Computed values

crystal & space group & theory & remark & result \\
\hline
dipotassium tritelluride & #62 & r2SCAN+rVV10 & - & energy above hull 0.0 meV/atom; cohesive energy 2.73 eV/atom; density 4.16 g/cm³; formation energy with spin-orbit coupling -0.855 eV/atom \\
RuAl (110) bonded to baddeleyite-structured ZrO$_{2}$ (−111) & - & r2SCAN+rVV10 & this method failed a lab check: a work of adhesion's change between two substrates & work of separation 1.53 J/m²; work of adhesion (at most twice the metal's surface energy) 1.53 J/m²; contact angle 116 degrees \\